Simulation summary

Q: What does HSE06 give for SrHgNpI6 in P312?
A: The calculated minimum direct band gap is 0.70 eV.

Q: What does HSE06 give for SbPO4 in P21/m?
A: The calculated minimum direct band gap is 5.82 eV.

Task: estimate the HSE06 result for ZnSi$_{3}$ON$_{4}$ in C2/m, #12.
Answer: calculated minimum direct band gap 4.75 eV

Task: estimate the HSE06 result for HgBeTe2 in Cm.
Answer: calculated minimum direct band gap 1.56 eV, calculated E$_{g}$ (with SOC) 1.34 eV and calculated lowest direct energy gap with spin–orbit effects 1.34 eV

Q: What does HSE06 give for Cd$_{3}$ZnBr$_{8}$ in R$\bar{3}$m, #166?
A: The calculated minimum direct band gap is 4.15 eV, the calculated E$_{g}$ (with SOC) is 3.97 eV and the calculated lowest direct energy gap with spin–orbit effects is 3.99 eV.

Task: estimate the HSEsol result for Al5As3S3 in Pmm2.
Answer: calculated minimum direct band gap 2.17 eV, calculated E$_{g}$ (with SOC) 2.15 eV, mass density 3.06 g/cc and ΔE vs. competing phases 46 meV per atom

Task: estimate the r2SCAN+rVV10 result for Cs$_{2}$AgICl$_{6}$ in I4/mmm, #139.
Answer: calculated minimum direct band gap 0.30 eV and calculated E$_{g}$ (with SOC) 0.08 eV

Q: What does r2SCAN give for K$_{2}$ReN$_{3}$ in Cmcm, #63?
A: The calculated minimum direct band gap is 0.88 eV and the calculated E$_{g}$ (with SOC) is 0.77 eV.

Task: estimate the HSE06 result for Cu$_{3}$PdBr$_{8}$ in C2/m, #12.
Answer: calculated minimum direct band gap 1.91 eV

Task: estimate the HSE06 result for BaYAgSe$_{2}$S in Cmcm, #63.
Answer: calculated minimum direct band gap 2.61 eV and calculated E$_{g}$ (with SOC) 2.11 eV

Task: estimate the HSE06 result for Ra$_{2}$CaWO$_{6}$ in Fm$\bar{3}$m, #225.
Answer: calculated minimum direct band gap 4.29 eV, calculated E$_{g}$ (with SOC) 4.25 eV and calculated lowest direct energy gap with spin–orbit effects 4.28 eV

Task: estimate the HSEsol result for pyrite-type CdSe$_{2}$.
Answer: calculated minimum direct band gap 1.66 eV, mass density 6.26 g/cc and ΔE vs. competing phases 41 meV per atom

Task: estimate the r2SCAN+rVV10 result for GeTeS in P-4.
Answer: calculated minimum direct band gap 0.39 eV

Q: What does HSE06 give for CeHfTaO$_{6}$ in P312, #149?
A: The calculated minimum direct band gap is 3.96 eV, the calculated E$_{g}$ (with SOC) is 3.89 eV, the mass density is 7.79 g/cc and the ΔE vs. competing phases is 37 meV per atom.

Task: estimate the r2SCAN+U result for BiV2O5 in P21/c.
Answer: calculated minimum direct band gap 1.11 eV

Task: estimate the HSE06 result for Na$_{2}$ZnGe$_{2}$Se$_{6}$ in I4/mcm, #140 (on the r2SCAN+rVV10 structure).
Answer: calculated minimum direct band gap 2.38 eV

Q: What does HSE06 give for BaV$_{2}$F$_{6}$ in P$\bar{3}$1m, #162?
A: The calculated minimum direct band gap is 3.47 eV.

Task: estimate the r2SCAN result for Ra2HgSn in Fm-3m.
Answer: calculated minimum direct band gap 0.72 eV and calculated E$_{g}$ (with SOC) 0.22 eV

Q: What does r2SCAN give for K$_{2}$Zn$_{2}$Si$_{8}$O$_{19}$ in C2, #5?
A: The calculated minimum direct band gap is 5.07 eV.

Task: estimate the HSE06 result for CsRb$_{3}$K$_{2}$Sb$_{2}$ in P3m1, #156.
Answer: calculated minimum direct band gap 0.89 eV, calculated E$_{g}$ (with SOC) 0.71 eV and calculated lowest direct energy gap with spin–orbit effects 0.71 eV

Task: estimate the HSE06 result for PbGa$_{2}$Al$_{3}$TaO$_{11}$ in P6$_{3}$mc, #186.
Answer: calculated minimum direct band gap 5.52 eV

Q: What does HSE06 give for CdIn$_{4}$Sb$_{4}$Se in R3m, #160?
A: The calculated minimum direct band gap is 0.32 eV.

Q: What does r2SCAN0 give for Sr$_{2}$SnS$_{3}$F$_{2}$ in Pnma, #62 (on the r2SCAN structure)?
A: The calculated minimum direct band gap is 4.16 eV.

Q: What does HSE06 give for TlYSnBr6 in P-31c?
A: The calculated minimum direct band gap is 3.84 eV, the calculated E$_{g}$ (with SOC) is 3.53 eV and the calculated lowest direct energy gap with spin–orbit effects is 3.61 eV.